Cu4 Ge1 Sb3 (Pm-3m, #221); GAM; unit cell volume 162.2 Å³; number of atoms in the cell 8
O8 Si3 Ti1 (C2, #5); rigid-ion Morse (force field); unit cell volume 365.4 Å³; number of formula units Z 2
Ag1 Au2 Bi1 (F-43m, #216); PBEsol; unit cell volume (16 atoms) 319.5 Å³
B1 Pt3 Tc1 (P-3m1, #164); r2SCAN; unit cell volume 133.0 Å³; number of formula units Z 2